Computed values

DFT (PBEsol) gives Nb4Ir in I4/m a lowest optical-branch frequency at the BZ center (negative for an imaginary mode) of 118.0 1/cm.
r2SCAN meta-GGA predicts that orthorhombic FeCr in Cmme, orthorhombic has a color coordinate L* of 83, an a* value of 0.00, a CIELAB b* of 2 and a chroma C* of 2.
r²SCAN with HSE06 band edges predicts that Ba vacancy in BaBe2Si2O7 in Pmn21 has a number of unpaired electrons in the -1 charge state of 1 and a number of unpaired electrons in the -2 charge state of 0.00.
r2SCAN meta-GGA gives the Ti3Pt/AlGaSb2 (110) interface an interfacial energy of 0.34 J m-2.
r2SCAN meta-GGA predicts that cubic SnU3Rb4O12 in Im-3m, cubic has an electron occupation of the 5s subshell per tin atom of 1.7, a centroid of the occupied Sn 5s PDOS (E_VBM = 0) of -4.03 eV, an electron occupation of the 5p subshell per tin atom of 0.9, a centroid of the occupied Sn 5p PDOS (E_VBM = 0) of -4.16 eV, an electron occupation of the 2p subshell per oxygen atom of 4.6 and a centroid of the occupied O 2p PDOS (E_VBM = 0) of -3.00 eV.
r2SCAN meta-GGA gives orthorhombic Co3Si in Cmcm, orthorhombic an atomic volume of 10.5 Å³ per atom.
r2SCAN meta-GGA gives cubic In2Sc6ON in Fm-3m, cubic (remark: metallic, and in good metals electrons carry most of the heat) a bulk modulus divided by modulus of rigidity of 1.35, a longitudinal wave speed c_L of 6.56 km s⁻¹, a transverse sound velocity of 4.00 km s⁻¹, a mean sound velocity v_m of 4.42 km s⁻¹, a Debye temperature θ_D of 506 K and a minimal lattice thermal conductivity (k_min) of 1.2 W/(m·K).
r²SCAN shifted to the HSE06 gap gives rhombohedral AlYCO in R-3m, rhombohedral a n_⊥c (λ = 589 nm) of 3.33 and a c-axis refractive index at 589 nm of 2.88.